{"compound": "CaZr₂F₁₀", "space_group": "C2/c, #15", "method": "DFT (r2SCAN)", "calculated dE_g^dir/d ln V [eV]": -0.44, "bulk modulus under hydrostatic loading [GPa]": 47.3}